Computed values

| Crystal | Symmetry | Method | Remark | Result |
|---|---|---|---|---|
| francium actinium hafnium oxide FrAcHf<sub>2</sub>O<sub>6</sub> | Pmn2<sub>1</sub>, #31 | DFT (r2SCAN) | - | magnetic moment 0.00 μB/formula unit |
| B2 CdEr | - | DFT (LDA) | another spin order may be lower | net magnetisation 2.33 μB per formula unit |
| Sc<sub>2</sub>CuGa<sub>3</sub> intermetallic | Pmm2, #25 | DFT (r2SCAN) | - | total magnetic moment 0.00 μB/formula unit |
| MnNbPt<sub>2</sub> intermetallic | P4/mmm, #123 | MS-B86bl | - | net magnetic moment 1.93 μB/formula unit |
| Y2Ir2Ga | Immm | DFT (PBEsol) | - | magnetic moment 0.00 μB/formula unit |
| TiCu<sub>3</sub>Ag<sub>5</sub> intermetallic | Imm2, #44 | r²SCAN-L | another spin order may be lower | magnetic moment 1.54 μB/formula unit |
| V<sub>5</sub>W<sub>2</sub>Mo intermetallic | I4/mmm, #139 | DFT (r2SCAN) | - | net magnetic moment per f.u. 0.00 Bohr magnetons |
| silver oxide Ag<sub>8</sub>O<sub>7</sub> | I-4m2, #119 | DFT (r2SCAN) | - | total magnetic moment 1.09 μB per formula unit |